Al₂MgTeSe₃ in P1, No. 1
functional: r²SCAN and r²SCAN+rVV10
remark: signs depend on the cell's orientation
31 component of the linear electro-optic tensor r: -0.58 pm/V
51 component of the linear electro-optic tensor r: 0.37 pm/V
42 component of the linear electro-optic tensor r: -0.34 pm/V
13 component of the linear electro-optic tensor r: 0.30 pm/V
33 component of the linear electro-optic tensor r: -0.28 pm/V
32 component of the linear electro-optic tensor r: 0.22 pm/V

InSe₃ in P1, No. 1
functional: r²SCAN and r²SCAN+rVV10
remark: signs depend on the cell's orientation
33 component of the linear electro-optic tensor r: 2.22 pm/V
43 component of the linear electro-optic tensor r: -1.84 pm/V
13 component of the linear electro-optic tensor r: -1.77 pm/V
51 component of the linear electro-optic tensor r: -1.77 pm/V
63 component of the linear electro-optic tensor r: 1.74 pm/V
62 component of the linear electro-optic tensor r: -1.39 pm/V

AlBaBO₄ in Cm, No. 8
functional: r2SCAN
remark: signs depend on the cell's orientation
62 component of the linear electro-optic tensor r: -4.46 pm/V
42 component of the linear electro-optic tensor r: -3.66 pm/V
33 component of the linear electro-optic tensor r: 3.65 pm/V
11 component of the linear electro-optic tensor r: 3.11 pm/V
21 component of the linear electro-optic tensor r: -2.63 pm/V
23 component of the linear electro-optic tensor r: -2.32 pm/V

monoclinic Cu₂SiS₃
functional: r2SCAN
remark: signs depend on the cell's orientation
51 component of the linear electro-optic tensor r: -0.97 pm/V
13 component of the linear electro-optic tensor r: -0.81 pm/V
33 component of the linear electro-optic tensor r: -0.64 pm/V
53 component of the linear electro-optic tensor r: 0.30 pm/V

InNbTe₂O₈ in Pca2₁, No. 29
functional: r2SCAN
remark: signs depend on the cell's orientation
33 component of the linear electro-optic tensor r: -11.0 pm/V
42 component of the linear electro-optic tensor r: -6.80 pm/V
23 component of the linear electro-optic tensor r: -3.55 pm/V
51 component of the linear electro-optic tensor r: -3.46 pm/V
13 component of the linear electro-optic tensor r: 0.31 pm/V